DFT results

| crystal | symmetry | system | functional | remark | result |
|---|---|---|---|---|---|
| B2 ScCd | Pm-3m, no. 221 | - | r2SCAN meta-GGA | - | dω/dP of the highest-frequency phonon 4.3 cm-1/GPa; −∂ln ν/∂ln V for the topmost phonon mode 1.80; γ_min for phonon modes with ω ≥ 50 cm-1 1.8; B 73 GPa |
| Hg3Zn3S5Se | P3m1 | - | PET-OMAD-S (machine-learned potential) | - | bulk modulus B 63 GPa |
| SrAu3Bi3 | P63/m | - | r²SCAN+rVV10 | - | mean Bader atomic volume of strontium 18.9 Å3; mean Bader atomic volume of gold 25.9 Å3; mean Bader atomic volume of bismuth 30.4 Å3 |
| NdPdAs | P63/mmc | - | r²SCAN + SOC | The undoped crystal's own electrons and holes change the coefficient by 10 μV/K or more up to 10²⁰ per cm³ at 300 K, up to 10²¹ at 600 K and up to 10²¹ at 900 K, and the second set's often at heavier doping and lower temperature too. Those values, of which some even have their sign reversed, hang on the overlap, and on giving electrons and holes the same relaxation time. r2SCAN can close a real gap. In the DFT code and without spin-orbit coupling, HSE06 gives these bands no gap | intrinsic σ/τ along the a axis at room temperature 100 ×10¹⁸ per Ω m s; intrinsic σ/τ along the a axis at 600 K 110 ×10¹⁸ per Ω m s; intrinsic σ/τ along the a axis at 900 K 110 ×10¹⁸ per Ω m s; ratio of c-axis electrical conductivity to relaxation time at room temperature without doping 31 ×10¹⁸ per Ω m s; ratio of c-axis electrical conductivity to relaxation time at 600 K without doping 36 ×10¹⁸ per Ω m s; ratio of c-axis electrical conductivity to relaxation time at 900 K without doping 41 ×10¹⁸ per Ω m s |
| monoclinic Sc6CS3 | P2_1/c, no. 14 | - | r2SCAN meta-GGA | - | closest Sc–C contact distance 2.23 Å; closest Sc–S contact distance 2.55 Å |
| MgHg3Te4 | P-43m | (100) surface, ending in half a plane of Hg over 2 Te | r²SCAN+rVV10 | - | average surface stress (f_xx + f_yy)/2 (positive in tension) 0.3 N/m |
| orthorhombic Cs3SbO4 | Imm2, no. 44 | in the Cs3BiO4 lattice | HSE06 hybrid DFT | - | calculated direct band gap 4.257 eV |
| CsBe2(HPO4)(PO4) | P-1 | - | r2SCAN meta-GGA | - | elastic stiffness constant C11 103 GPa; elastic stiffness constant C12 25.9 GPa; elastic stiffness constant C13 23.9 GPa; elastic stiffness constant C22 142 GPa; elastic stiffness constant C23 39.7 GPa; elastic stiffness constant C33 101 GPa |
| monoclinic platinum rhodium sulfide (Pt2RhS6) | C2/m, no. 12 | - | r²SCAN+rVV10 | - | shear modulus 18.1 GPa; E-modulus 49.3 GPa; ν 0.36; calculated density 6.68 g/cm³; bulk modulus −V(∂P/∂V) 50.0 GPa; universal anisotropy factor A_U 18 |
| hexagonal Mg3BN3(10-10) grown on rhombohedral MgAl2Se4(0001) | - | - | r²SCAN+rVV10 with HSE06 band edges | - | ΔE_v (Mg3BN3 relative to MgAl2Se4) 0.96 eV; ΔE_c (Mg3BN3 relative to MgAl2Se4) 1.58 eV |
| triclinic barium lanthanum titanium oxide (BaLa3Ti4O12) | P1, no. 1 | - | r²SCAN+U | - | absolute difference between majority- and minority-spin VBM energies 0.07 eV; energy separation between the spin-up and spin-down conduction band minima 0.00 eV |
| EuY2TaO7 | Cmcm | - | r²SCAN shifted to the HSE06 gap | - | static index of refraction (electronic only) 1.96; ε_∞ 3.83; RI at 589 nm 1.99; zero-frequency electronic birefringence Δn(0) 0.023; birefringence at a wavelength of 589 nm 0.022; Abbe number 33 |
| WInO4 | P21/c | -2.4% uniaxial strain along [100] | SevenNet-0 (machine-learned potential) | - | minimum optical phonon frequency ω_min at the Γ point (imaginary modes negative) -39.49 cm^-1 |
| tetragonal Hf-Au compound Hf5Au3 | P4/mmm, no. 123 | - | DFT (PBEsol) | - | second-order elastic constant C33 159.6 GPa; second-order elastic constant C44 71.10 GPa; Poisson's ratio from the Hill-averaged bulk and shear moduli 0.382; polycrystalline longitudinal sound velocity 3.550 km/s; S-wave velocity of the polycrystalline material 1.552 km/s; Θ_D (elastic) 193.6 K |
| monoclinic Ti-Ta-Mo compound Ti2TaMo3 | Pm, no. 6 | - | SOGGA | - | average volume per atom 15.7 A^3/atom |
| tetragonal ordered BeSn0.5Ge0.5P2 | I-4, no. 82 | CB electrons | HSE06 + SOC | - | S at carrier concentration 1e+18 cm⁻³ and T = 900 K -648 μV K⁻¹; S at carrier concentration 1e+19 cm⁻³ and T = 900 K -451 μV K⁻¹; S at carrier concentration 1e+20 cm⁻³ and T = 900 K -264 μV K⁻¹; S at carrier concentration 1e+21 cm⁻³ and T = 900 K -125 μV K⁻¹ |